Simulation summary

r2SCAN+rVV10 run on C₄H₁₀N₄Si (No. 4) finished: bulk modulus K = 9 GPa
r2SCAN run on zinc-blende GaAs (F-43m) finished: bulk modulus K = 72 GPa [experimental value: bulk modulus = 78.9 GPa (zincblende, low-temperature limit)]